First-principles data

Task: estimate the DFT (LDA) result for the indium tin selenide In₄SnSe₄ (Pa3̄, cubic).
Answer: cell volume 2006 Å³, number of formula units Z 8 and volume per atom 27.86 Å³